{"formula": "Pt2InGe2", "sg": "C2/m", "xc": "DFT (r2SCAN)", "G-modulus [GPa]": 42.7, "modulus of elasticity in tension [GPa]": 115, "Poisson's ratio ν": 0.34, "crystallographic density D_x [g/cm3]": 11.6, "bulk modulus B [GPa]": 118, "A^U": 0.93}
{"formula": "WCrSi4", "sg": "C2/m", "xc": "DFT (r2SCAN)", "G-modulus [GPa]": 196, "modulus of elasticity in tension [GPa]": 454, "Poisson's ratio ν": 0.16, "crystallographic density D_x [g/cm3]": 7.66, "bulk modulus B [GPa]": 220, "A^U": 0.15}
{"formula": "Ca3Cr2Ti3O12", "sg": "Ia-3d", "xc": "r2SCAN+U", "G-modulus [GPa]": 69, "modulus of elasticity in tension [GPa]": 177}
{"formula": "Cs3V5O14", "sg": "P31m", "xc": "DFT (r2SCAN)", "G-modulus [GPa]": 21.2, "modulus of elasticity in tension [GPa]": 54.3, "Poisson's ratio ν": 0.28, "crystallographic density D_x [g/cm3]": 3.80, "bulk modulus B [GPa]": 29.7, "A^U": 1.8}